DFT results

formula & symmetry & method & result \\
\hline
Al$_9$Pd$_2$Sc$_3$ & Immm, no. 71 & DFT (r2SCAN) & per-atom electron population of the occupied Sc(3d) states 1.9; Sc 3d-band center vs. E$_F$ (occupied states) -1.96 eV; per-atom electron population of the occupied Pd(4d) states 9.3; Pd 4d-band center vs. E$_F$ (occupied states) -4.36 eV; per-atom electron population of the occupied Al(3p) states 2.3; Al 3p-band center vs. E$_F$ (occupied states) -3.63 eV \\
Cl$_7$Cs$_3$Sr$_2$ & I4/mmm, no. 139 & r2SCAN+rVV10 & per-atom electron population of the occupied Cs(5p) states 6.0; occupied Cs 5p band centre relative to the VBM -6.05 eV; per-atom electron population of the occupied Cl(3p) states 5.8; occupied Cl 3p band centre relative to the VBM -0.77 eV \\
Nb3WIr4 & Pmmm & DFT (r2SCAN) & per-atom electron population of the occupied Nb(4d) states 4.2; Nb 4d-band center vs. E$_F$ (occupied states) -2.85 eV; per-atom electron population of the occupied W(5d) states 4.9; W 5d-band center vs. E$_F$ (occupied states) -2.88 eV; per-atom electron population of the occupied Ir(5d) states 7.9; Ir 5d-band center vs. E$_F$ (occupied states) -3.32 eV \\
CaRh$_4$Sn$_3$Sr$_2$ & P$\bar{4}$m2, no. 115 & DFT (r2SCAN) & per-atom electron population of the occupied Rh(4d) states 8.7; Rh 4d-band center vs. E$_F$ (occupied states) -2.16 eV; per-atom electron population of the occupied Sn(5s) states 1.5; Sn 5s-band center vs. E$_F$ (occupied states) -7.83 eV; per-atom electron population of the occupied Sn(5p) states 3.0; Sn 5p-band center vs. E$_F$ (occupied states) -2.88 eV \\
Al$_3$Hf$_3$Ti$_2$ & P6$_3$/mcm, no. 193 & DFT (r2SCAN) & per-atom electron population of the occupied Hf(5d) states 3.0; Hf 5d-band center vs. E$_F$ (occupied states) -1.39 eV; per-atom electron population of the occupied Ti(3d) states 2.8; Ti 3d-band center vs. E$_F$ (occupied states) -1.10 eV; per-atom electron population of the occupied Al(3p) states 2.5; Al 3p-band center vs. E$_F$ (occupied states) -1.99 eV \\
CaMnTe$_2$ & P$\bar{3}$m1, no. 164 & r2SCAN+rVV10 & per-atom electron population of the occupied Mn(3d) states 5.4; occupied Mn 3d band centre relative to the VBM -3.27 eV; per-atom electron population of the occupied Te(5s) states 1.9; occupied Te 5s band centre relative to the VBM -10.72 eV; per-atom electron population of the occupied Te(5p) states 5.2; occupied Te 5p band centre relative to the VBM -2.30 eV \\
K$_3$Pu$_2$S$_6$Sc & C2/m, no. 12 & r2SCAN+rVV10 & per-atom electron population of the occupied K(3p) states 6.0; occupied K 3p band centre relative to the VBM -14.17 eV; per-atom electron population of the occupied Sc(3d) states 1.5; per-atom electron population of the occupied Pu(6d) states 2.0; per-atom electron population of the occupied Pu(5f) states 5.3; occupied Pu 5f band centre relative to the VBM -0.60 eV \\
CeInTe$_2$ & R$\bar{3}$m, no. 166 & r2SCAN+rVV10 & per-atom electron population of the occupied Te(5s) states 1.7; occupied Te 5s band centre relative to the VBM -11.19 eV; per-atom electron population of the occupied Te(5p) states 4.4; occupied Te 5p band centre relative to the VBM -2.75 eV \\
Cu$_2$Mg$_3$PdY$_3$ & P$\bar{6}$2m, no. 189 & DFT (r2SCAN) & per-atom electron population of the occupied Y(4d) states 2.3; Y 4d-band center vs. E$_F$ (occupied states) -1.71 eV; per-atom electron population of the occupied Pd(4d) states 9.6; Pd 4d-band center vs. E$_F$ (occupied states) -3.38 eV; per-atom electron population of the occupied Cu(3d) states 9.7; Cu 3d-band center vs. E$_F$ (occupied states) -3.19 eV \\
Cu3Zn(OH)6Cl2 & P-3m1 & r2SCAN+U+rVV10 & per-atom electron population of the occupied Cu(3d) states 9.2; occupied Cu 3d band centre relative to the VBM -3.41 eV; per-atom electron population of the occupied Zn(3d) states 10; occupied Zn 3d band centre relative to the VBM -4.38 eV; per-atom electron population of the occupied O(2p) states 5.1; occupied O 2p band centre relative to the VBM -4.10 eV \\
NdBO3 & P-1 & DFT (r2SCAN) & per-atom electron population of the occupied Nd(5d) states 1.1; occupied Nd 5d band centre relative to the VBM -2.93 eV; per-atom electron population of the occupied B(2p) states 1.0; occupied B 2p band centre relative to the VBM -4.11 eV; per-atom electron population of the occupied O(2p) states 4.9; occupied O 2p band centre relative to the VBM -2.43 eV \\
AgBi$_3$Sr$_3$ & C2/m, no. 12 & r2SCAN+rVV10 & per-atom electron population of the occupied Ag(4d) states 9.9; Ag 4d-band center vs. E$_F$ (occupied states) -4.89 eV; per-atom electron population of the occupied Bi(6s) states 1.8; Bi 6s-band center vs. E$_F$ (occupied states) -10.77 eV; per-atom electron population of the occupied Bi(6p) states 4.4; Bi 6p-band center vs. E$_F$ (occupied states) -2.12 eV \\
ScRhCu4 & F-43m & DFT (r2SCAN) & per-atom electron population of the occupied Sc(3d) states 1.9; Sc 3d-band center vs. E$_F$ (occupied states) -2.52 eV; per-atom electron population of the occupied Rh(4d) states 8.6; Rh 4d-band center vs. E$_F$ (occupied states) -1.92 eV; per-atom electron population of the occupied Cu(3d) states 9.7; Cu 3d-band center vs. E$_F$ (occupied states) -3.28 eV \\
AsSe$_5$Y$_5$ & C2/m, no. 12 & r2SCAN+rVV10 & per-atom electron population of the occupied Y(4d) states 2.0; per-atom electron population of the occupied As(4s) states 1.5; As 4s-band center vs. E$_F$ (occupied states) -11.59 eV; per-atom electron population of the occupied As(4p) states 4.0; As 4p-band center vs. E$_F$ (occupied states) -3.43 eV; per-atom electron population of the occupied Se(4p) states 4.7 \\
NbRh5Zn4 & P4/mmm & DFT (r2SCAN) & per-atom electron population of the occupied Nb(4d) states 4.0; Nb 4d-band center vs. E$_F$ (occupied states) -3.64 eV; per-atom electron population of the occupied Rh(4d) states 8.6; Rh 4d-band center vs. E$_F$ (occupied states) -2.48 eV; per-atom electron population of the occupied Zn(3d) states 10; Zn 3d-band center vs. E$_F$ (occupied states) -6.92 eV \\
AsSi & Cmc2$_1$, no. 36 & r2SCAN+rVV10 & per-atom electron population of the occupied Si(3p) states 2.6; per-atom electron population of the occupied As(4s) states 1.7; occupied As 4s band centre relative to the VBM -10.32 eV; per-atom electron population of the occupied As(4p) states 3.5; occupied As 4p band centre relative to the VBM -2.98 eV \\
C$_3$FeO$_3$Se & P$\bar{1}$, no. 2 & r2SCAN+rVV10 & per-atom electron population of the occupied Se(4p) states 4.0; occupied Se 4p band centre relative to the VBM -2.77 eV \\
Nd$_3$O$_7$Sb & Cmcm, no. 63 & DFT (r2SCAN) & per-atom electron population of the occupied Nd(5d) states 1.2; occupied Nd 5d band centre relative to the VBM -2.25 eV; per-atom electron population of the occupied Sb(5s) states 0.7; occupied Sb 5s band centre relative to the VBM -7.87 eV; per-atom electron population of the occupied Sb(5p) states 1.1; occupied Sb 5p band centre relative to the VBM -4.44 eV \\
CaPd6As4 & P-6m2 & DFT (r2SCAN) & per-atom electron population of the occupied Pd(4d) states 9.2; Pd 4d-band center vs. E$_F$ (occupied states) -3.46 eV; per-atom electron population of the occupied As(4s) states 1.7; As 4s-band center vs. E$_F$ (occupied states) -11.75 eV; per-atom electron population of the occupied As(4p) states 3.6; As 4p-band center vs. E$_F$ (occupied states) -4.24 eV \\
S$_3$Tl$_2$Zr & P2$_1$/m, no. 11 & r2SCAN+rVV10 & per-atom electron population of the occupied Tl(6s) states 1.8; occupied Tl 6s band centre relative to the VBM -4.58 eV; per-atom electron population of the occupied Tl(6p) states 1.0; per-atom electron population of the occupied Zr(4d) states 2.6; per-atom electron population of the occupied S(3p) states 4.6; occupied S 3p band centre relative to the VBM -2.73 eV \\
BrClGdH & P$\bar{3}$m1, no. 164 & r2SCAN+rVV10 & per-atom electron population of the occupied Gd(5d) states 1.9; per-atom electron population of the occupied Gd(4f) states 7.1; occupied Gd 4f band centre relative to the VBM -3.56 eV; per-atom electron population of the occupied H(1s) states 1.2; occupied H 1s band centre relative to the VBM -1.97 eV; per-atom electron population of the occupied Br(4p) states 5.3 \\
Gd$_2$O$_6$Pu & Immm, no. 71 & r2SCAN+U & per-atom electron population of the occupied Pu(5f) states 4.6; occupied Pu 5f band centre relative to the VBM -2.16 eV; per-atom electron population of the occupied O(2p) states 4.7; occupied O 2p band centre relative to the VBM -2.55 eV \\
C$_{18}$H$_{14}$N$_4$O$_6$Zn & P$\bar{1}$, no. 2 & r2SCAN+rVV10 & per-atom electron population of the occupied N(2p) states 3.2; occupied N 2p band centre relative to the VBM -5.10 eV; per-atom electron population of the occupied H(1s) states 0.6; occupied H 1s band centre relative to the VBM -6.58 eV \\
Li2DyTmSe4 & P2/m & DFT (r2SCAN) & per-atom electron population of the occupied Dy(5d) states 1.9; per-atom electron population of the occupied Tm(5d) states 1.8; per-atom electron population of the occupied Se(4p) states 4.9; occupied Se 4p band centre relative to the VBM -1.91 eV \\
Hf2Cu2Zn15 & R-3m & DFT (r2SCAN) & per-atom electron population of the occupied Hf(5d) states 3.8; Hf 5d-band center vs. E$_F$ (occupied states) -2.06 eV; per-atom electron population of the occupied Cu(3d) states 9.8; Cu 3d-band center vs. E$_F$ (occupied states) -3.14 eV; per-atom electron population of the occupied Zn(3d) states 10; Zn 3d-band center vs. E$_F$ (occupied states) -7.91 eV \\
GeSr$_4$Te$_5$ & I4, no. 79 & r2SCAN+rVV10 & per-atom electron population of the occupied Ge(4s) states 1.9; occupied Ge 4s band centre relative to the VBM -6.60 eV; per-atom electron population of the occupied Ge(4p) states 2.0; per-atom electron population of the occupied Te(5s) states 1.8; occupied Te 5s band centre relative to the VBM -9.92 eV; per-atom electron population of the occupied Te(5p) states 5.2 \\
Sr3CaCu4O8 & Pmmm & r2SCAN+U & per-atom electron population of the occupied Cu(3d) states 9.3; occupied Cu 3d band centre relative to the VBM -4.24 eV; per-atom electron population of the occupied O(2p) states 5.3; occupied O 2p band centre relative to the VBM -2.48 eV \\
CaPd$_7$Te$_2$ & I4/mmm, no. 139 & DFT (r2SCAN) & per-atom electron population of the occupied Pd(4d) states 9.4; Pd 4d-band center vs. E$_F$ (occupied states) -2.80 eV; per-atom electron population of the occupied Te(5s) states 1.7; Te 5s-band center vs. E$_F$ (occupied states) -12.92 eV; per-atom electron population of the occupied Te(5p) states 4.0; Te 5p-band center vs. E$_F$ (occupied states) -5.02 eV \\
GaGeTe$_3$Tl & Cmcm, no. 63 & r2SCAN+rVV10 & per-atom electron population of the occupied Ge(4s) states 1.9; Ge 4s-band center vs. E$_F$ (occupied states) -7.06 eV; per-atom electron population of the occupied Ge(4p) states 2.1; per-atom electron population of the occupied Te(5s) states 1.7; Te 5s-band center vs. E$_F$ (occupied states) -11.11 eV; per-atom electron population of the occupied Te(5p) states 4.2 \\
La4CuO7 & C2/m & DFT (r2SCAN) & per-atom electron population of the occupied O(2p) states 4.8; occupied O 2p band centre relative to the VBM -2.45 eV \\
davanite (K$_2$O$_{15}$Si$_6$Ti) & - & DFT (r2SCAN) & per-atom electron population of the occupied O(2p) states 5.2; occupied O 2p band centre relative to the VBM -2.89 eV \\
PuRaS$_3$ & Pnma, no. 62 & r2SCAN+rVV10 & per-atom electron population of the occupied Pu(6d) states 2.5; per-atom electron population of the occupied Pu(5f) states 5.1; occupied Pu 5f band centre relative to the VBM -1.26 eV; per-atom electron population of the occupied S(3p) states 4.7; occupied S 3p band centre relative to the VBM -1.85 eV \\